Calculated properties

Ga5 O14 Si1 Y3 [P3, No. 143] / r2SCAN / unit cell volume (23 atoms): 273.2 Å³ / volume per atom: 11.88 Å³
In1 Sb1 Se4 [P1, No. 1] / rVV10 / cell volume V: 657.4 Å³ / number of atoms in the cell: 24 / volume per atom: 27.39 Å³
C2 Ge3 Pb1 [P3m1, No. 156] / PBEsol / conventional cell volume: 106.3 Å³ / number of atoms in the cell: 6
Cd2SeTe [Pmm2] / BEEF-vdW / cell volume V: 405.7 Å³ / number of formula units Z: 3 / volume per atom: 33.81 Å³
Pd4 Ti1 V1 [C2/m, No. 12] / r2SCAN / unit-cell volume: 175.0 Å³ / number of atoms in the cell: 12 / volume per atom: 14.58 Å³
N1 Se3 Th4 [Cmmm, No. 65] / r2SCAN / unit cell volume: 386.7 Å³ / number of atoms in the cell: 16 / volume per atom: 24.17 Å³
Na1 Se3 [Imm2, No. 44] / PBEsol / unit cell volume (Z = 2): 198.6 Å³ / volume per atom: 24.82 Å³
Ca1 P2 Ru2 [I4/mmm, No. 139] / PBE / conventional cell volume: 163.1 Å³ / number of formula units Z: 2
barium tritelluride [Cmcm, No. 63] / PBEsol / cell volume V (Z = 4): 613.1 Å³
Al3 Pt4 Ti1 [P4/mmm, No. 123] / HSE06 / volume of the conventional unit cell: 117.8 Å³ / number of atoms in the cell: 8 / volume per atom: 14.73 Å³
Ca1 Cd2 P2 [P$\bar{3}$m1, No. 164] / r2SCAN / conventional cell volume (5 atoms): 112.4 Å³
Ge3MoSe6 [P-1] / r2SCAN+rVV10 / unit cell volume (Z = 8): 2001 Å³